Computed values

r2SCAN+U+rVV10 predicts that CsTlFe2I8 [P-3] has a Fe 3d-band center vs. VBM (occupied states) of -5.55 eV, an occupation n_5p per I atom of 5.4 and an I 5p-band center vs. VBM (occupied states) of -1.56 eV.